Simulation summary

Q: What does CCSD(T) embedded in RPA+ give for Mo migration by the interstitial mechanism in Si (diamond-cubic, charge 0) (remark: At the highest saddle the closed shell isn't the lowest electronic state; If the spin changes on the way, to 2 unpaired electrons, the barrier in r2SCAN could be as low as 2.26 eV; If the spin changes on the way, to 2 unpaired electrons, the barrier in HSE06 could be as low as 2.20 eV; If the spin changes on the way, to 4 unpaired electrons, the barrier in r2SCAN in the smaller cell could be as low as 2.32 eV)?
A: The ΔE_m for three-dimensional migration is 2.69 eV.

Q: What does hybrid DFT (HSE06) give for Au diffusing interstitially in AlN (wurtzite, singly positive) (remark: r2SCAN's value in the smaller cell, where this and the later corrections are taken, differs from the larger cell's by 0.26 eV; this method missed its lab check)?
A: The E_m in the (0 0 1) plane is 1.13 eV.

Task: estimate the DFT (r2SCAN) result for vacancy-mediated Cl diffusion on the S sublattice in ZnS (space group F-43m) (zinc-blende, singly positive).
Answer: ΔE_m for 3D migration 2.66 eV

Task: estimate the hybrid DFT (HSE06) result for W diffusing interstitially in Y2O3 (space group Ia-3) (bixbyite, net charge +6) (remark: In r2SCAN a form with the displaced host atom further from the guest, or the host further rearranged, lies up to 0.9 eV below the lowest compact form).
Answer: ΔE_m for 3D migration 1.98 eV

Task: estimate the CCSD(T) embedded in RPA+ result for Be diffusing interstitially in Ga2O3 (β-phase, doubly positive) (remark: this method missed its lab check).
Answer: migration energy barrier in the [0 1 0] direction 0.85 eV

Q: What does DFT (r2SCAN) give for vacancy-mediated F diffusion on the O sublattice in Al2O3 (space group R-3c) (corundum, triply positive) (remark: The guest and the vacancy have formal charges of one sign, so they may repel, and be kept together only by the definition)?
A: The ΔE_m for 3D migration is 1.55 eV and the peak energy of the highest guest-atom jump is 1.55 eV.

Q: What does RPA+ on r²SCAN's orbitals give for C diffusing interstitially in BN (zinc-blende, net charge 0) (remark: this method missed its lab check)?
A: The ΔE_m for three-dimensional migration is 1.92 eV.